Task: estimate the GGA-PBEsol result for CaF2 (Fm-3m, no. 225).
Answer: lowest ω_opt(Γ) (< 0 if imaginary) 254.0 1/cm, directionally averaged linear coefficient of thermal expansion (CTE) at 300 K 18.50 ×10⁻⁶ K⁻¹, mode-averaged Grüneisen parameter at T = 300 K 1.786, constant-pressure heat capacity at 300 K 67.59 J/(mol K) and entropy (298.15 K) 69.18 J/(mol K)
In the lab, CaF2 (Fm-3m) shows a linear thermal expansion coefficient of 19 10⁻⁶/K (approximate), a Grüneisen parameter of 1.7 (fluorite), a heat capacity of 68.7 J/(mol K) (fluorite, 298 K) and a standard entropy of 68.87 J/(mol K) (fluorite, 298.15 K).